DFT results

compound, space group, case, functional, remark, formation enthalpy [eV]
HfTiInN, P-3m1, "neutral Hf_{Ti}, supercell size: 32 atoms, reference: pure elements", N12, doubtful: it includes the strain energy of another functional's geometry, 0.0
Ca2ScPd4Ge3, P-4m2, "neutral N_{i}, supercell size: 30 atoms, reference: pure elements", HSE06, doubtful: it includes the strain energy of another functional's geometry, 0.2
TaNi6Ga, P-6m2, "neutral Va_{Ni} (site 2 of 2), supercell size: 24 atoms, reference: pure elements", r2SCAN+rVV10, -, 1.7
MgPd5Zn2, I4/mmm, "neutral Pd vacancy (13-fold site), 32-atom cell, from the pure elements", HSE06, doubtful: it includes the strain energy of another functional's geometry, 1.7
full-Heusler Ni2HfSn, Fm-3m, "neutral Ni vacancy, Ni-rich", r2SCAN, -, 0.3
WPt4Cu3, C2/m, "neutral Va_{Pt}, supercell size: 32 atoms, reference: pure elements", r2SCAN+SOC, doubtful: it includes the strain energy of another functional's geometry, 2.2
Pb2FeTaO6, Amm2, "neutral O vacancy (next to 2 Ta), 30-atom cell, from the pure elements", r2SCAN+rVV10, not the ground state; doubtful: it includes the strain energy of another functional's geometry, 5.2
CsBa7Ir12O36(O2), P1, "neutral O vacancy, O-rich", r2SCAN, -, 0.1
NiSb2O6, P42/mnm, "neutral Ni vacancy, Ni-rich", r2SCAN+U, -, 6.5
Y2ZnSb4, P-4m2, "neutral Zn-on-Sb antisite (site 2 of 3), 28-atom cell, from the pure elements", r2SCAN, doubtful, 0.6
Mg3Pb4S3Se4, R3m, "neutral Pb_{Mg} (site 3 of 3), supercell size: 42 atoms, reference: pure elements", r2SCAN, -, 1.7
hexagonal RhB, -, "neutral Va_{Rh}, 32-atom supercell, B-rich conditions", MACE-MPA-0 (machine-learned potential), -, 1.6